Simulation summary

We ran DFT (r2SCAN) on MgZr₂Mn [P4/mmm, no. 123] and found that its Vzz(Mg) is -1.60 ×10²¹ V/m², its Mg quadrupolar asymmetry parameter ηQ is 0.00, its Mg quadrupolar coupling magnitude is 7.71 MHz, its frequency of the uppermost Mg NQR line is 2.31 MHz, its Vzz(Zr) is -2.51 ×10²¹ V/m² and its Zr quadrupolar asymmetry parameter ηQ is 0.00.